DFT results

Formula  Space group  Functional  DOS(EF) (with SOC) [per eV per atom]
CeTcIrSi2  I-4m2  DFT (r2SCAN)  0.77
Sr2Pd4GeBi3  P-4m2  DFT (r2SCAN)  0.51